Simulation summary

When CaPd(CO3)2 (R-3) (at 300 K) is calculated with DFT-r2SCAN, the cubic force at classical thermal amplitudes (% of harmonic) is 14, the four-phonon share of heat-carrying phonon scattering in per cent is 15 and the percentage contribution of tunneling to thermal conductivity is 5.